DFT results

Crystal & Symmetry & Theory & Result \\
\hline
triclinic Zr6RuO & No. 2 & r2SCAN meta-GGA & field gradient Vzz (Ru) 11.1 ×10²¹ V/m²; field gradient's asymmetry (Ru) 0.20; quadrupole coupling size (Ru) 124 MHz; highest NQR line (Ru) 36.9 MHz; field gradient Vzz (O) 1.67 ×10²¹ V/m²; field gradient's asymmetry (O) 0.84 \\
SrGa5 & I4/mmm & r2SCAN meta-GGA & field gradient Vzz (Sr) 0.34 ×10²¹ V/m²; field gradient's asymmetry (Sr) 0.00; quadrupole coupling size (Sr) 2.53 MHz; highest NQR line (Sr) 0.422 MHz \\
cubic Tl3TaS4 & No. 217 & r2SCAN+rVV10 & field gradient Vzz (Tl) -13.9 ×10²¹ V/m²; field gradient's asymmetry (Tl) 0.00; field gradient Vzz (Ta) 0.00 ×10²¹ V/m²; field gradient Vzz (S) -2.38 ×10²¹ V/m²; field gradient's asymmetry (S) 0.00; quadrupole coupling size (S) 4.00 MHz \\
hexagonal HfTiB4 & No. 191 & r2SCAN meta-GGA & field gradient Vzz (Hf) 11.4 ×10²¹ V/m²; field gradient's asymmetry (Hf) 0.00; quadrupole coupling size (Hf) 932 MHz; highest NQR line (Hf) 200 MHz; field gradient Vzz (Ti) 1.64 ×10²¹ V/m²; field gradient's asymmetry (Ti) 0.00 \\
orthorhombic TaMoIrPt & No. 47 & r2SCAN meta-GGA & field gradient Vzz (Ta) -4.13 ×10²¹ V/m²; quadrupole coupling size (Ta) 317 MHz; highest NQR line (Ta) 62.0 MHz \\
tetragonal Sr2Au4Zn3Si & No. 115 & r2SCAN meta-GGA & field gradient Vzz (Sr) -0.48 ×10²¹ V/m²; field gradient's asymmetry (Sr) 0.93; quadrupole coupling size (Sr) 3.52 MHz; highest NQR line (Sr) 0.544 MHz; field gradient Vzz (Si) -1.37 ×10²¹ V/m²; field gradient's asymmetry (Si) 0.00 \\
Ca2CuO2Br & R-3m & r2SCAN meta-GGA & field gradient Vzz (Br) 8.05 ×10²¹ V/m²; field gradient's asymmetry (Br) 0.00; quadrupole coupling size (Br) 60.1 MHz; highest NQR line (Br) 30.1 MHz \\
Sc4FeGe8 & Pmm2 & r2SCAN meta-GGA & field gradient Vzz (Fe) -2.44 ×10²¹ V/m²; field gradient's asymmetry (Fe) 0.04 \\